Calculated properties

r²SCAN predicts that Al1 C1 La2 Th1 [P4/mmm, tetragonal] has a unit cell volume (Z = 1) of 137.2 Å³ and a volume per atom of 27.44 Å³.

GGA-PBEsol gives As1 Ga1 In1 N1 [P3m1, trigonal] a unit cell volume of 226.1 Å³, a number of atoms in the cell of 12 and a volume per atom of 18.84 Å³.

MACE-MPA-0 (machine-learned potential) predicts that scheelite RbO₄I has a unit-cell volume of 505.7 Å³ and a number of atoms in the cell of 24.

r2SCAN+rVV10 gives Ag2 S2 Se1 Sn1 [Cmc2₁, orthorhombic] a unit cell volume (24 atoms) of 602.9 Å³.